Compound & Symmetry & System & Functional & Remark & Result & experiment \\
\hline
hexagonal LaMg3As3 & P63/mmc & - & r2SCAN+rVV10 & - & modulus of elasticity in shear 34.8 GPa; Young's modulus (Y) 87.2 GPa; Poisson's ratio 0.25; crystal density 4.10 g/cm3; modulus of hydrostatic compression 58.6 GPa; universal anisotropy factor A_U 0.07 & - \\
rhombohedral ScCr2VO6 & R3 & - & GW (G0W0@r2SCAN) & - & calculated E_g 1.7 eV & - \\
monoclinic Cu3PSe3S & Cm & - & r²SCAN & - & B/G ratio 2.40; longitudinal speed of sound 4.76 km/s; transverse speed of sound 2.46 km/s; v_m 2.76 km/s; characteristic Debye temperature Θ 305 K; minimum phonon thermal conductivity 0.74 W m⁻¹ K⁻¹ & - \\
cubic K2Pt(110)/rhombohedral alumina(01-12) heterojunction, lattice match 3 & - & - & r2SCAN+rVV10 with HSE06 band edges & - & valence band lineup (K2Pt measured from Al2O3) 3.08 eV; conduction band lineup (K2Pt measured from Al2O3) -3.29 eV & - \\
orthorhombic InGaAsSb & Pmn21 & - & r²SCAN & - & lattice parameter along the a axis 4.307 Å; unit-cell parameter b 8.720 Å; length of lattice vector c 6.071 Å; crystal density 5.552 g/cm3; average distance from each atom to its closest neighbor 2.563 Å & - \\
rhombohedral LuGaB2O6 & R-3 & - & r²SCAN & - & crystal density 6.068 g/cm3; average distance from each atom to its closest neighbor 1.527 Å; lattice parameter along the a axis 4.739 Å; length of lattice vector c 15.29 Å; average Lu-site bond length (6 nearest neighbors) 2.247 Å & - \\
monoclinic K2RuBr6 & C2/m & - & r2SCAN+rVV10 & - & paramagnetic Curie temperature θ_p -81 K & - \\
Sn2TaSe4Te2 & P3m1 & - & rVV10 & without LO-TO splitting & highest phonon wavenumber at q = 0 (without LO–TO splitting) 231 1/cm & - \\
cubic TaW2Ru & F-43m & - & r2SCAN+rVV10 & - & DOS within ~0.2 eV of E_F 0.668 states/eV per atom; average band velocity magnitude at E_F 4.292 10⁵ m/s; Drude plasma energy ħω_p averaged over directions 5.184 eV; bulk resistivity × MFP, directional mean 9.423 10⁻¹⁶ Ω m² & - \\
rhombohedral TlSbTe2 & R-3m & (10-11) slab, top layer a half layer of Tl, then Te & r2SCAN+rVV10 & - & direction-averaged surface stress (tensile positive) 0.0 N/m & - \\
NaGeTaO5 & C2/c & holes & r2SCAN + spin-orbit coupling & The holes are so heavy that they may hop rather than move in bands, which the calculation assumes & S (900 K, doping 1e+18 cm⁻³) 860 uV/K; S (900 K, doping 1e+19 cm⁻³) 662 uV/K; S (900 K, doping 1e+20 cm⁻³) 464 uV/K; S (900 K, doping 1e+21 cm⁻³) 266 uV/K & - \\
hexagonal LiSrP & P-6m2 & biaxial ε_∥ = +2.4%, (11-20) plane & LDA & - & average volume per atom 22 Å³/atom & - \\
tetragonal Sr4Sb2N & I4/mmm & - & r2SCAN+rVV10 & - & density of states at the Fermi level 0.50 per eV per atom & - \\
Ag2ZnSiTe4 & I-4 & - & r2SCAN + spin-orbit coupling & The undoped crystal's own electrons and holes change the coefficient by 10 μV/K or more up to 10¹⁸ per cm³ at 900 K, and the second set's often at heavier doping and lower temperature too. Those values hang on the gap, and on giving electrons and holes the same relaxation time. r2SCAN usually makes a gap too narrow. HSE06 gives these bands a gap of 1.38 eV & intrinsic a-axis thermopower at 600 K -357 uV/K; intrinsic a-axis thermopower at 900 K -184 uV/K; intrinsic S_cc(600 K) -208 uV/K; intrinsic S_cc(900 K) -17 uV/K & - \\
cubic Mn2RhGe & F-43m & - & r²SCAN & - & magnetization M 0.1 Bohr magnetons per atom & - \\
rhombohedral alumina(0001)/trigonal titanium disulfide (0001) heterojunction & - & - & r2SCAN+rVV10 with HSE06 band edges & - & valence band lineup (Al2O3 measured from TiS2) -0.843 eV; conduction band lineup (Al2O3 measured from TiS2) 6.74 eV & - \\
trigonal Fe3Pt2Ni & P3m1 & - & PBEsol & - & calculated E_g 0.0 eV & - \\
orthorhombic K2LiAlBi2 & Ibam & - & r2SCAN+rVV10 & - & B/G ratio 1.64; longitudinal speed of sound 2.91 km/s; transverse speed of sound 1.69 km/s; v_m 1.88 km/s; characteristic Debye temperature Θ 177 K; minimum phonon thermal conductivity 0.35 W m⁻¹ K⁻¹ & - \\
orthorhombic Li5NBr2 & Immm & T = 300 K & r²SCAN & - & phonon thermal conductivity (κ_ph) 2.2 W m⁻¹ K⁻¹; monoisotopic lattice thermal conductivity 2.2 W m⁻¹ K⁻¹; κ_L at 100 nm grain size 1.7 W m⁻¹ K⁻¹; lattice contribution to the thermal diffusivity 1.1 mm²/s; isochoric heat capacity per unit volume 1.98 MJ/(m³ K); heat-capacity-weighted phonon–phonon linewidth in per cent of frequency 7.5 & - \\
La2NiMnO6 & P21/c & - & r2SCAN+U fit to orders & - & magnon band width W_mag (fit to spin configurations) 169 meV; Weiss temperature θ from a fit to spin-configuration energies 350 K; MFA Curie temperature from a fit to different magnetic orderings 383 K & La2NiMnO6 (double perovskite): Curie-Weiss temperature = 274 K (ceramic, Curie-Weiss fit) \\
Cs2SeBr2F4 & I4/mmm & - & HSE06 & - & calculated E_g 2.3 eV & - \\
orthorhombic SrLa3In2 & Pmm2 & - & r²SCAN & - & volume dependence of the magnetic moment, ∂ln m/∂ln V 0.73; modulus of hydrostatic compression 38.0 GPa & - \\
tetragonal Na4Be4AsP3 & I4mm & - & r2SCAN+D4 & - & frequency of the lowest Γ-point optical mode (negative values denote imaginary frequencies) 142.3 1/cm; mean electronic dielectric constant ε_∞ 6.814; zero-frequency electronic refractive index (directional average) 2.610 & - \\
trigonal Hf3VMn8 & P3m1 & - & r²SCAN & - & E_f -0.1 eV/atom & - \\
orthorhombic RuPd5GeSi2 & Amm2 & - & MACE-MPA-0 (machine-learned potential) & - & average volume per atom 15 Å³/atom & - \\
rhombohedral Co2Ir3 & R-3m & - & r²SCAN & - & density of states at the Fermi level 0.99 per eV per atom & - \\
monoclinic La4GeP2Se & P2/m & neutral native La interstitial (La_i), 32-atom host supercell & PBEsol & - & DOS within ~0.4 eV of E_F 0.353 states/eV per atom & - \\
cubic NdPt4Hg & F-43m & - & r²SCAN & - & compression modulus 173 GPa & - \\
monoclinic Cd2Hg3STe4 & Cm & neutral Cd-on-Hg antisite (CdHg) (site 2 of 3), 30-atom host supercell & SCAN+rVV10 & - & calculated energy gap between occupied and unoccupied states 0.000 eV & - \\
amorphous Si60Al25B15 oxynitride with 42% N & - & - & r2SCAN+rVV10 & a learned potential made the glass & average BEC of Al 2.77 e; average BEC of B 2.10 e; average BEC of N -2.15 e; average BEC of O -1.84 e; average BEC of Si 3.19 e & - \\
rhombohedral Rb2ICl & R-3m & - & r2SCAN+rVV10 & - & average volume per atom 41 Å³/atom & - \\
monoclinic Pb3(XeF2)11(PF6)6 & C2/m & - & r2SCAN+rVV10 & - & E_f -1.9 eV/atom & - \\